Simulation summary

Ga3Al3P2Bi4 (space group P3m1) was studied in GGA-PBEsol, where its cell volume V (12 atoms) equals 331.3 Å³ and its volume per atom equals 27.61 Å³.
Within r²SCAN+rVV10, TaInSe2 (space group P-6m2) is found to have a cell volume (4 atoms) of 93.40 Å³.